| crystal | symmetry | case | functional | remark | εs |
|---|---|---|---|---|---|
| triclinic Y₂As₄O₉ | No. 2 | - | r2SCAN | - | 11.8 |
| monoclinic SrMoF₇ | No. 4 | - | r2SCAN+U and HSE06 | - | 9.2 |
| tetragonal Ti₂NiRuSb₂ | No. 122 | - | r2SCAN | - | 29.3 |
| half-Heusler TiPtGe | No. 216 | (110) biaxial strain, ε = +1.5% | PBEsol | - | 24.7 |
| trigonal MgZnNiF₆ | No. 163 | - | r2SCAN+U and HSE06 | - | 5.8 |
| tetragonal Al₇NP₆ | No. 119 | - | PBEsol | - | 11.6 |
| triclinic Bi₄MgO₈ | No. 1 | - | r2SCAN | - | 23.4 |
| tetragonal Sr₄OF₆ | No. 137 | - | r2SCAN | - | 6.8 |
| NH4LiPO3F | P21/c | - | r2SCAN and r2SCAN+rVV10 | - | 5.5 |
| monoclinic BiSe₂ | No. 12 | - | r2SCAN and r2SCAN+rVV10 | - | 41.6 |
| rhombohedral KHoO₂ | No. 166 | - | r2SCANh | - | 12.9 |
| tetragonal CdZn₄O₅ | No. 119 | - | r2SCAN | - | 10.3 |
| monoclinic Mg₂Hg₄SeS₅ | No. 8 | - | PBEsol | doubtful | 14.1 |
| monoclinic Sr₃CuIrO₆ | No. 15 | - | r2SCAN and HSE06 | - | 12.0 |
| triclinic MgV₅O₁₂ | No. 1 | - | r2SCAN+U and HSE06 | - | 10.1 |
| trigonal BaVTeO₆ | No. 163 | - | r2SCAN and HSE06 | - | 11.7 |
| RbCd(NO2)3 | R3 | - | r2SCAN | - | 6.2 |
| triclinic SrZnFe(PO₄)₂ | No. 2 | - | r2SCAN+U and HSE06 | - | 9.0 |
| tetragonal Sr₂MgWO₆ | - | - | HSE06 | - | 22.7 |
| RbKCaH4 | I4mm | +5.4% shear strain between [001] and [100] | PBEsol | - | 12.9 |
| MgCd3S4 | P-43m | - | r2SCAN+D4 | - | 8.1 |
| tetragonal CuInSiS₄ | No. 82 | - | r2SCAN | - | 9.0 |
| β-TaNO | P21/c | -1% biaxial strain in the (001) plane | r2SCAN | - | 24.4 |
| LaLuV2O8 | I-4m2 | +0.5% biaxial strain in the (001) plane | r2SCAN | - | 12.8 |